DFT results

Mn5Fe(PO4)6 in P1 was studied in r2SCAN+U, where its net moment per formula unit equals 1.00 μB. Within DFT-PBEsol, full-Heusler MnCo2Al is found to have a net moment per formula unit of 4.01 μB. CaPu2B10O19 in C2 was studied in r2SCAN+U, where its net moment per formula unit equals 10.00 μB. Within r2SCAN+U, manganese gallium oxide (MnGa2O4) in Imma is found to have a net moment per formula unit of 0.00 μB. In2SbSe5 in P-3m1 was studied in r2SCAN+rVV10, where its net moment per formula unit equals 0.00 μB. CrCdAlF6 in P312 was studied in DFT-PBEsol (remark: doubtful: it relaxed to a cell whose proportions differ from the given one's by over 8%; another spin order may be lower), where its net moment per formula unit equals 3.00 μB. Zn2SiS4 in I-4 was studied in r2SCAN+rVV10, where its net moment per formula unit equals 0.00 μB. Within DFT-PBEsol, Ag2KVF6 in Fm-3m (remark: another spin order may be lower) is found to have a net moment per formula unit of 1.55 μB.